Compound & Functional & (ρλ)_max (worst transport axis) [×10⁻¹⁶ Ω m²] & Current spin polarization [%] \\
\hline
rhombohedral Pr2Ni7 & r²SCAN & 28.6 & 3 \\